{"compound": "SrSnF4", "space_group": "P4/nmm", "method": "r2SCAN+rVV10", "bulk over shear modulus": 2.06, "longitudinal sound speed [km/s]": 3.45, "transverse sound speed [km/s]": 1.87, "mean sound speed [km/s]": 2.09, "Debye temperature [K]": 251, "minimum lattice thermal conductivity [W/(m K)]": 0.65}
{"compound": "Ag1 F12 Nb2", "space_group": "P1̄", "method": "r2SCAN+rVV10", "bulk over shear modulus": 2.21, "longitudinal sound speed [km/s]": 2.83, "transverse sound speed [km/s]": 1.50, "mean sound speed [km/s]": 1.68, "Debye temperature [K]": 207, "minimum lattice thermal conductivity [W/(m K)]": 0.56}
{"compound": "O12 Pb2 V5", "space_group": "P2/c", "method": "r2SCAN+U", "bulk over shear modulus": 1.56, "longitudinal sound speed [km/s]": 4.46, "transverse sound speed [km/s]": 2.63, "mean sound speed [km/s]": 2.91, "Debye temperature [K]": 366, "minimum lattice thermal conductivity [W/(m K)]": 0.96}
{"compound": "Ge3 Ir2 Ru1 Sc3", "space_group": "Amm2", "method": "DFT-r2SCAN", "remark": "metallic, and in good metals electrons carry most of the heat", "bulk over shear modulus": 1.86, "longitudinal sound speed [km/s]": 5.57, "transverse sound speed [km/s]": 3.12, "mean sound speed [km/s]": 3.47, "Debye temperature [K]": 407, "minimum lattice thermal conductivity [W/(m K)]": 1.0}
{"compound": "Hf6 Ir1 Te2", "space_group": "P6̄2m", "method": "DFT-r2SCAN", "remark": "metallic, and in good metals electrons carry most of the heat", "bulk over shear modulus": 2.12, "longitudinal sound speed [km/s]": 4.07, "transverse sound speed [km/s]": 2.19, "mean sound speed [km/s]": 2.45, "Debye temperature [K]": 264, "minimum lattice thermal conductivity [W/(m K)]": 0.62}
{"compound": "Co1 Ni1 P1", "space_group": "F4̄3m", "method": "DFT-r2SCAN", "remark": "metallic, and in good metals electrons carry most of the heat", "bulk over shear modulus": 2.01, "longitudinal sound speed [km/s]": 6.82, "transverse sound speed [km/s]": 3.73, "mean sound speed [km/s]": 4.16, "Debye temperature [K]": 550, "minimum lattice thermal conductivity [W/(m K)]": 1.6}
{"compound": "HfTaMn2", "space_group": "P4/mmm", "method": "DFT-r2SCAN", "remark": "metallic, and in good metals electrons carry most of the heat", "bulk over shear modulus": 2.29, "longitudinal sound speed [km/s]": 4.92, "transverse sound speed [km/s]": 2.58, "mean sound speed [km/s]": 2.89, "Debye temperature [K]": 350, "minimum lattice thermal conductivity [W/(m K)]": 0.93}
{"compound": "Ca2 In1 O8 Rh3", "space_group": "R3m", "method": "DFT-r2SCAN", "bulk over shear modulus": 4.94, "longitudinal sound speed [km/s]": 5.81, "transverse sound speed [km/s]": 2.32, "mean sound speed [km/s]": 2.63, "Debye temperature [K]": 335, "minimum lattice thermal conductivity [W/(m K)]": 1.1}
{"compound": "F2 O6 P2 Te1", "space_group": "P3̄", "method": "r2SCAN+rVV10", "bulk over shear modulus": 1.45, "longitudinal sound speed [km/s]": 3.70, "transverse sound speed [km/s]": 2.22, "mean sound speed [km/s]": 2.46, "Debye temperature [K]": 303, "minimum lattice thermal conductivity [W/(m K)]": 0.78}
{"compound": "B1 Fe2 Ta1", "space_group": "Cmcm", "method": "DFT-r2SCAN", "remark": "metallic, and in good metals electrons carry most of the heat", "bulk over shear modulus": 1.48, "longitudinal sound speed [km/s]": 6.32, "transverse sound speed [km/s]": 3.77, "mean sound speed [km/s]": 4.17, "Debye temperature [K]": 558, "minimum lattice thermal conductivity [W/(m K)]": 1.6}
{"compound": "Ag1 Au1 F4", "space_group": "I4/mcm", "method": "DFT-r2SCAN", "bulk over shear modulus": 3.37, "longitudinal sound speed [km/s]": 3.19, "transverse sound speed [km/s]": 1.47, "mean sound speed [km/s]": 1.66, "Debye temperature [K]": 201, "minimum lattice thermal conductivity [W/(m K)]": 0.57}
{"compound": "Ir2 Ta1 Ti1 Y1", "space_group": "I4̄m2", "method": "DFT-r2SCAN", "remark": "metallic, and in good metals electrons carry most of the heat", "bulk over shear modulus": 3.20, "longitudinal sound speed [km/s]": 4.54, "transverse sound speed [km/s]": 2.13, "mean sound speed [km/s]": 2.40, "Debye temperature [K]": 264, "minimum lattice thermal conductivity [W/(m K)]": 0.67}